Compound	Symmetry	Functional	Result
orthorhombic IrPSe	Pmn2$_1$	PBEsol	calculated E$_g$ 0.78 eV
Sr7Mn7O20	P2/m	r2SCAN+U	Mn 3d electron count per atom (filled states) 4.8; occupied Mn 3d band centre relative to the VBM -4.03 eV; O 2p electron count per atom (filled states) 5.1; occupied O 2p band centre relative to the VBM -2.52 eV